| Compound | Space group | Theory | Remark | Total spin moment [μB per formula unit] |
|---|---|---|---|---|
| BeMn3Se4 | Cm | PBEsol | - | 0.00 |
| MnTiO₄ | Pmn2₁ | r2SCAN+U | - | 0.00 |
| RuBiO3 | Pm-3m | PBEsol | another spin order may be lower | 0.86 |
| Cu₂ZnSiSe₃S | Cm | HSE06 | - | 0.00 |
| MnCo4Te6 | R-3 | r²SCAN | not the ground state | 7.40 |
| Li₃B₄N₅ | Cm | r2SCAN+rVV10 | - | 0.00 |
| AgPtF₆ | P1̄ | r²SCAN | - | 0.00 |
| CaNiSnO₄ | Pnma | PBE+U | another spin order may be lower | 2.00 |
| Ca3Fe2Ni4 | C2/m | r²SCAN | - | 0.00 |
| Bi2RuO5 | P1 | r2SCAN+rVV10 | the magnetic order is undecided | 0.50 |
| BaNi₂F₆ | P4/mmm | r2SCAN+U | - | 0.00 |
| double perovskite Sr₂CuTeO₆ | - | r2SCAN+rVV10 | other calculations of this phase find no net moment | 1.0 |
| C30H24CoN4O14 | P-1 | r2SCAN+rVV10 | - | 3.00 |
| Mn2CoAl | F-43m | optB86b-vdW | doubtful: the run may have ended in a false, metastable or unconverged electronic or spin state | 6.99 |
| MnCu | P4/mmm | WC | - | 0.00 |
| KPdBr₄F | P4/mcc | r2SCAN+rVV10 | - | 0.49 |
| Ru8PdPt | R3m | r²SCAN | - | 0.00 |
| Fe₂Co₄Ga₂C | I4/mmm | r²SCAN | - | 0.00 |
| Fe₂Ni₉Pb | P4/mmm | PBEsol+SOC | another spin order may be lower | 10.1 |
| LaPd₃Pt₂ | Imm2 | r²SCAN | - | 0.00 |
| La₆YSc | P4/mmm | r²SCAN | - | 0.00 |
| monoclinic NaSbS₂ | - | r²SCAN | - | 0.00 |
| HfTiAu₂ | C2/m | HISS | another spin order may be lower | 1.65 |
| Tl₂CaSnTe₄ | I4̄2m | r2SCAN+rVV10 | - | 0.00 |
| C15 LuFe₂ | - | MS2 | - | 3.1 |
| Mn2Ga2Se5 | P-3m1 | HSE06 | not the ground state | 10.00 |
| RbTiSe₂ | C2/c | r²SCAN | other calculations of this phase find no net moment | 1.0 |
| Nb₂MoO₇ | P2₁/c | HSE06+D3 | - | 0.00 |
| Sc₂MnCo₃ | R3̄m | PBE | - | 3.21 |
| Ti₉C₂O₄ | P3̄c1 | r²SCAN | - | 0.00 |
| TlCoNbS₃ | P2₁/m | r²SCAN | - | 0.00 |
| NaCaGd₂Y₃O₅Br₂Cl₄ | Cm | HSE06 | - | 0.00 |